Simulation summary

amorphous In47Zn27Zr16Ga10 oxide / r2SCAN+rVV10 (remark: a learned potential made the glass) / vibrational entropy at 300 K 2.65 k_B per atom / zero-point energy per atom 61.3 meV per atom
amorphous 66.7SiO2-19.3K2O-14Na2O (mol%) / r2SCAN+rVV10 (remark: a learned potential made the glass) / vibrational entropy at 300 K 2.41 k_B per atom / zero-point energy per atom 82.2 meV per atom
a-Ga18As6Te76 / r2SCAN+rVV10 (remark: a learned potential made the glass) / vibrational entropy at 300 K 5.74 k_B per atom / zero-point energy per atom 19.6 meV per atom
amorphous Ni46Fe38B16 / r²SCAN (remark: a learned potential made the glass; some cells are partly ordered) / vibrational entropy at 300 K 3.21 k_B per atom / zero-point energy per atom 45.2 meV per atom
amorphous 39.7Al2O3-32.8Lu2O3-27.6HfO2 (mol%) / r2SCAN+rVV10 (remark: a learned potential made the glass) / vibrational entropy at 300 K 2.26 k_B per atom / zero-point energy per atom 74.2 meV per atom
amorphous W64Ta24Cu12 / r²SCAN (remark: a learned potential made the glass) / vibrational entropy at 300 K 4.57 k_B per atom / zero-point energy per atom 25.7 meV per atom
Fe65Co18Nb17 metallic glass / r²SCAN (remark: a learned potential made the glass) / vibrational entropy at 300 K 3.66 k_B per atom / zero-point energy per atom 35.2 meV per atom
a-Si0.69Zr0.24B0.07O0.786N0.786 / r2SCAN+rVV10 (remark: a learned potential made the glass) / vibrational entropy at 300 K 1.59 k_B per atom / zero-point energy per atom 101 meV per atom
a-Si56H29N15 (ρ = 2.368 g/cm³) / r2SCAN+rVV10 (remark: a learned potential made the glass) / vibrational entropy at 300 K 1.61 k_B per atom / zero-point energy per atom 121 meV per atom
amorphous B45N45H10 at 3.070 g/cm³ / r2SCAN+rVV10 (remark: a learned potential made the glass; the glass is under strong stress) / vibrational entropy at 300 K 0.559 k_B per atom / zero-point energy per atom 169 meV per atom
amorphous In46Sn24Zn20Ga10 oxide / r2SCAN+rVV10 (remark: a learned potential made the glass) / vibrational entropy at 300 K 2.60 k_B per atom / zero-point energy per atom 63.1 meV per atom
amorphous 51.5SiO2-15.6Y2O3-28.7ZrO2-4.2B2O3 (mol%) / r2SCAN+rVV10 (remark: a learned potential made the glass) / vibrational entropy at 300 K 2.03 k_B per atom / zero-point energy per atom 86.3 meV per atom
Mo72Ti16Y12 metallic glass / r²SCAN (remark: a learned potential made the glass; some cells are partly ordered) / vibrational entropy at 300 K 4.20 k_B per atom / zero-point energy per atom 29.5 meV per atom
amorphous 86.5SiO2-8.1Na2O-5.4ZnO (mol%) / r2SCAN+rVV10 (remark: a learned potential made the glass) / vibrational entropy at 300 K 1.90 k_B per atom / zero-point energy per atom 97.9 meV per atom
amorphous 61TiO2-39PbO (mol%) / r2SCAN+rVV10 (remark: a learned potential made the glass) / vibrational entropy at 300 K 2.80 k_B per atom / zero-point energy per atom 63.2 meV per atom
a-Sb46S54 / r2SCAN+rVV10 (remark: a learned potential made the glass) / vibrational entropy at 300 K 4.64 k_B per atom / zero-point energy per atom 30.4 meV per atom
amorphous 55.1SiO2-24.6B2O3-20.3Al2O3 (mol%) / r2SCAN+rVV10 (remark: a learned potential made the glass; the cells have voids) / vibrational entropy at 300 K 1.68 k_B per atom / zero-point energy per atom 109 meV per atom
amorphous Ge40As21Te39 / r2SCAN+rVV10 (remark: a learned potential made the glass) / vibrational entropy at 300 K 5.15 k_B per atom / zero-point energy per atom 23.6 meV per atom
amorphous Si75Zr25 oxynitride with 62% N / r2SCAN+rVV10 (remark: a learned potential made the glass) / vibrational entropy at 300 K 1.56 k_B per atom / zero-point energy per atom 99.3 meV per atom
amorphous In47Zn30Ga23 oxide / r2SCAN+rVV10 (remark: a learned potential made the glass) / vibrational entropy at 300 K 2.66 k_B per atom / zero-point energy per atom 61.6 meV per atom
amorphous 43.3Ta2O5-37.3GeO2-13.4ZnO-6Al2O3 (mol%) / r2SCAN+rVV10 (remark: a learned potential made the glass) / vibrational entropy at 300 K 2.38 k_B per atom / zero-point energy per atom 74.3 meV per atom
Co65Hf18Nb10Ta7 metallic glass / r²SCAN (remark: a learned potential made the glass) / vibrational entropy at 300 K 4.08 k_B per atom / zero-point energy per atom 31.0 meV per atom
amorphous Zr59Y35Ti6 oxide / r2SCAN+rVV10 (remark: a learned potential made the glass) / vibrational entropy at 300 K 2.35 k_B per atom / zero-point energy per atom 65.7 meV per atom
Co57Ni27B16 metallic glass / r²SCAN (remark: a learned potential made the glass; some cells are partly ordered) / vibrational entropy at 300 K 3.19 k_B per atom / zero-point energy per atom 45.5 meV per atom